Computed values

crystal & symmetry & system & theory & remark & result & measured \\
\hline
ordered K$_{2}$AgIn$_{0.5}$Al$_{0.5}$As$_{2}$ & No. 23 & - & r2SCAN+rVV10 & - & formation energy -0.5 eV/atom & - \\
SrLa$_{2}$Ir$_{9}$ & No. 166 & Ir-193 Moessbauer spectrometry & r²SCAN & - & mean isomer shift against Ir metal 0.97 mm/s & - \\
Sc$_{4}$Mo$_{2}$C$_{3}$S$_{3}$ & No. 15 & - & r²SCAN & - & resistivity times mean free path along worst axis 351 ×10⁻¹⁶ Ω m² & - \\
LaScZn & No. 129 & - & r²SCAN & - & volume 26 Å³/atom & - \\
largely disordered Ti$_{3}$Cd/HfO$_{2}$ interface, interfacial oxygen 7 nm⁻² & - & - & r²SCAN & a learned potential made the glass & work function of the parted electrode 3.709 eV & - \\
CoCuAl$_{3}$ & No. 63 & - & r²SCAN & - & volume 14 Å³/atom & - \\
Nb$_{8}$Cu$_{3}$Ag & No. 107 & - & r²SCAN & - & bulk modulus 170 GPa & - \\
Y$_{2}$MnGa$_{3}$ & No. 194 & - & r²SCAN & - & magnetic moment 0.6 μB/atom & - \\
iodine(V) oxide & No. 14 & - & r²SCAN & - & elastic constant (C46) 5.6 GPa & - \\
chromium difluoride & No. 14 & - & PBE+U & - & formation energy -2.9 eV/atom & formation enthalpy -754 kJ/mol, or -2.6 eV/atom (monoclinic) \\
Na2CdPuS4 & P2/m & - & r2SCAN shifted to the HSE06 gap & - & refractive index at long wavelengths 2.44; electronic permittivity 5.95; refractive index at 589 nm 2.55; birefringence at long wavelengths 0.285; birefringence at 589 nm 0.350; onset of direct absorption at 1 per μm 1.74 eV & - \\
MgNb$_{4}$O$_{10}$ & No. 1 & - & r²SCAN & - & highest polar longitudinal frequency 875 cm-1 & - \\
Fr$_{5}$ReO$_{6}$ & No. 12 & - & r²SCAN & - & field gradient Vzz (Re) 6.72 ×10²¹ V/m²; field gradient's asymmetry (Re) 0.15; quadrupole coupling size (Re) 315 MHz; highest NQR line (Re) 94.1 MHz & - \\
BaGa$_{2}$AlGe & No. 44 & - & r²SCAN & - & quadrupole coupling size (Al) 4.29 MHz; highest NQR line (Al) 1.25 MHz; field gradient Vzz (Ge) -4.42 ×10²¹ V/m²; field gradient's asymmetry (Ge) 0.10; quadrupole coupling size (Ge) 21.0 MHz; highest NQR line (Ge) 3.49 MHz & - \\
Ba4Nb3VO12 & Im-3m & - & r2SCAN+U & - & field gradient Vzz (Ba) -2.01 ×10²¹ V/m²; field gradient's asymmetry (Ba) 0.00; quadrupole coupling size (Ba) 11.5 MHz; highest NQR line (Ba) 5.74 MHz; field gradient Vzz (Nb) -9.61 ×10²¹ V/m²; field gradient's asymmetry (Nb) 0.00 & - \\
Cs3Ge2I7 & I4/mmm & - & r2SCAN+rVV10 & - & energy above hull 9 meV/atom; cohesive energy 2.79 eV/atom; density 4.52 g/cm³; formation energy with spin-orbit coupling -1.055 eV/atom & - \\